{"formula": "Ca2V2O7(O2)", "sg": "C2/c", "xc": "r2SCAN", "Ca-projected mean phonon frequency [cm^-1]": 207, "V-projected mean phonon frequency [cm^-1]": 420, "O-projected mean phonon frequency [cm^-1]": 407}
{"formula": "ZnIn2Te2S2", "sg": "P1", "xc": "r2SCAN+rVV10", "Zn-projected mean phonon frequency [cm^-1]": 139, "In-projected mean phonon frequency [cm^-1]": 121, "Te-projected mean phonon frequency [cm^-1]": 109, "S-projected mean phonon frequency [cm^-1]": 240}
{"formula": "Ca2ZrTiO6", "sg": "P21/c", "xc": "r2SCAN", "Ca-projected mean phonon frequency [cm^-1]": 206, "Zr-projected mean phonon frequency [cm^-1]": 228, "Ti-projected mean phonon frequency [cm^-1]": 301, "O-projected mean phonon frequency [cm^-1]": 402}
{"formula": "L12 NbRh3", "xc": "r2SCAN", "Nb-projected mean phonon frequency [cm^-1]": 166, "Rh-projected mean phonon frequency [cm^-1]": 174}
{"formula": "Ba2HfMoO6", "sg": "I4/mmm", "xc": "r2SCAN+U", "Ba-projected mean phonon frequency [cm^-1]": 106, "Hf-projected mean phonon frequency [cm^-1]": 166, "Mo-projected mean phonon frequency [cm^-1]": 251, "O-projected mean phonon frequency [cm^-1]": 386}
{"formula": "Li2O2", "sg": "P42/mnm", "xc": "r2SCAN", "Li-projected mean phonon frequency [cm^-1]": 442, "O-projected mean phonon frequency [cm^-1]": 386}
{"formula": "Zr3Si", "sg": "P4_2/n", "xc": "r2SCAN", "Zr-projected mean phonon frequency [cm^-1]": 146, "Si-projected mean phonon frequency [cm^-1]": 296}
{"formula": "TlSbTe2", "sg": "R-3m", "xc": "r2SCAN+rVV10", "first moment of the normalized phonon density of states [cm^-1]": 73, "Debye temperature ΘD based on the mean phonon frequency ⟨ω⟩ [K]": 140, "largest gap in the vibrational density of states (VDOS) [cm^-1]": 0, "zero-point energy (ZPE) [meV/atom]": 13.6, "constant-volume specific heat (Cv, 298 K) [J g⁻¹ K⁻¹]": 0.170}
{"formula": "AgTiF6", "sg": "P-1", "xc": "r2SCAN", "Ag-projected mean phonon frequency [cm^-1]": 143, "Ti-projected mean phonon frequency [cm^-1]": 345, "F-projected mean phonon frequency [cm^-1]": 283}
{"formula": "Bi3Ru3O11", "sg": "Pn-3", "xc": "r2SCAN", "first moment of the normalized phonon density of states [cm^-1]": 336, "Debye temperature ΘD based on the mean phonon frequency ⟨ω⟩ [K]": 644, "largest gap in the vibrational density of states (VDOS) [cm^-1]": 11, "zero-point energy (ZPE) [meV/atom]": 62.4, "constant-volume specific heat (Cv, 298 K) [J g⁻¹ K⁻¹]": 0.300}
{"formula": "V4MoS8", "sg": "P6_3/mmc", "xc": "r2SCAN", "first moment of the normalized phonon density of states [cm^-1]": 280, "Debye temperature ΘD based on the mean phonon frequency ⟨ω⟩ [K]": 538, "largest gap in the vibrational density of states (VDOS) [cm^-1]": 0, "zero-point energy (ZPE) [meV/atom]": 52.2, "constant-volume specific heat (Cv, 298 K) [J g⁻¹ K⁻¹]": 0.495}
{"formula": "FeSi-type PdAl", "xc": "r2SCAN", "Pd-projected mean phonon frequency [cm^-1]": 141, "Al-projected mean phonon frequency [cm^-1]": 272}
{"formula": "Rb3TaO4", "sg": "Pnma", "xc": "r2SCAN", "Rb-projected mean phonon frequency [cm^-1]": 82, "Ta-projected mean phonon frequency [cm^-1]": 178, "O-projected mean phonon frequency [cm^-1]": 379}
{"formula": "Cs3(HSeO4)(SeO4)", "sg": "P2_1/m", "xc": "r2SCAN", "Cs-projected mean phonon frequency [cm^-1]": 60, "H-projected mean phonon frequency [cm^-1]": 1535, "Se-projected mean phonon frequency [cm^-1]": 319, "O-projected mean phonon frequency [cm^-1]": 416}
{"formula": "dissakisite-(La) (CaLaMgAl2Si3O12(OH))", "xc": "r2SCAN", "Ca-projected mean phonon frequency [cm^-1]": 207, "La-projected mean phonon frequency [cm^-1]": 127, "Mg-projected mean phonon frequency [cm^-1]": 323, "Al-projected mean phonon frequency [cm^-1]": 426, "H-projected mean phonon frequency [cm^-1]": 1715, "Si-projected mean phonon frequency [cm^-1]": 597}
{"formula": "PdCr2O6", "sg": "Pnnm", "xc": "r2SCAN+U", "Pd-projected mean phonon frequency [cm^-1]": 271, "Cr-projected mean phonon frequency [cm^-1]": 316, "O-projected mean phonon frequency [cm^-1]": 481}
{"formula": "RbTmO2", "sg": "R-3m", "xc": "r2SCAN", "Rb-projected mean phonon frequency [cm^-1]": 103, "Tm-projected mean phonon frequency [cm^-1]": 139, "O-projected mean phonon frequency [cm^-1]": 371}
{"formula": "AgIn2SbTe2", "sg": "I-4m2", "xc": "r2SCAN+rVV10", "first moment of the normalized phonon density of states [cm^-1]": 107, "Debye temperature ΘD based on the mean phonon frequency ⟨ω⟩ [K]": 205, "largest gap in the vibrational density of states (VDOS) [cm^-1]": 0, "zero-point energy (ZPE) [meV/atom]": 19.8, "constant-volume specific heat (Cv, 298 K) [J g⁻¹ K⁻¹]": 0.204}
{"formula": "TbTaO4", "sg": "C2/c", "xc": "r2SCAN", "Tb-projected mean phonon frequency [cm^-1]": 142, "Ta-projected mean phonon frequency [cm^-1]": 186, "O-projected mean phonon frequency [cm^-1]": 459}
{"formula": "CaMn(SeO4)2", "sg": "I-4m2", "xc": "r2SCAN+U", "Ca-projected mean phonon frequency [cm^-1]": 236, "Mn-projected mean phonon frequency [cm^-1]": 134, "Se-projected mean phonon frequency [cm^-1]": 340, "O-projected mean phonon frequency [cm^-1]": 440}
{"formula": "Ca4GeN4", "sg": "P21/c", "xc": "r2SCAN", "Ca-projected mean phonon frequency [cm^-1]": 219, "Ge-projected mean phonon frequency [cm^-1]": 258, "N-projected mean phonon frequency [cm^-1]": 434}
{"formula": "MnVO(PO4)", "sg": "P-1", "xc": "r2SCAN+U", "Mn-projected mean phonon frequency [cm^-1]": 193, "V-projected mean phonon frequency [cm^-1]": 291, "P-projected mean phonon frequency [cm^-1]": 640, "O-projected mean phonon frequency [cm^-1]": 504}
{"formula": "famatinite Cu3SbS4", "sg": "I-42m", "xc": "r2SCAN", "first moment of the normalized phonon density of states [cm^-1]": 185, "Debye temperature ΘD based on the mean phonon frequency ⟨ω⟩ [K]": 355, "largest gap in the vibrational density of states (VDOS) [cm^-1]": 77, "zero-point energy (ZPE) [meV/atom]": 34.4, "constant-volume specific heat (Cv, 298 K) [J g⁻¹ K⁻¹]": 0.418}
{"formula": "scacchite (MnCl2)", "xc": "r2SCAN+U+rVV10", "Mn-projected mean phonon frequency [cm^-1]": 151, "Cl-projected mean phonon frequency [cm^-1]": 177}
{"formula": "Na6MnO4", "sg": "P6_3mc", "xc": "r2SCAN+U", "Na-projected mean phonon frequency [cm^-1]": 199, "Mn-projected mean phonon frequency [cm^-1]": 216, "O-projected mean phonon frequency [cm^-1]": 312}
{"formula": "alpha-CsHF2", "sg": "I4/mcm", "xc": "r2SCAN", "Cs-projected mean phonon frequency [cm^-1]": 59, "H-projected mean phonon frequency [cm^-1]": 1269, "F-projected mean phonon frequency [cm^-1]": 216}